PtMgLiSb (#216)
functional: r2SCAN
unit-cell volume: 272.2 Å³
number of formula units Z: 4

ordered W0.5Mo0.5O2 (#8)
functional: rev-vdW-DF2
cell volume V: 135.9 Å³
number of atoms in the cell: 12

In2Sb2Se3Te3 (Imm2)
functional: PET-MAD-S 1.6 (machine-learned potential)
cell volume (20 atoms): 571.0 Å³
volume per atom: 28.55 Å³

ScMoGa5Ge (Cmmm)
functional: r2SCAN
unit cell volume: 254.4 Å³
number of formula units Z: 2

LuF3 (P-3m1)
functional: PET-OMat-S (machine-learned potential)
unit cell volume (4 atoms): 55.29 Å³

NbLi6PS8 (#6)
functional: r2SCAN
unit cell volume: 332.3 Å³
number of formula units Z: 1

lithium thioindate (#166)
functional: r2SCAN
volume of the conventional unit cell (hexagonal axes, 12 atoms): 224.4 Å³

WCu2Zn (P4/mmm)
functional: PBEsol
cell volume V: 51.48 Å³
number of atoms in the cell: 4
volume per atom: 12.87 Å³

Al4Ni2PtW (#160)
functional: PET-OMAD-S (machine-learned potential)
unit cell volume (hexagonal axes): 317.9 Å³
number of formula units Z: 3

ordered AgIn0.5Al0.5O2 (#164)
functional: r2SCAN
cell volume V (8 atoms): 102.5 Å³

CdHgTe2 (#115)
functional: PET-OMAD-S (machine-learned potential)
unit cell volume: 137.8 Å³
number of formula units Z: 1

C13H9IN2O2 (#2)
functional: r2SCAN+rVV10
volume of the conventional unit cell (54 atoms): 595.1 Å³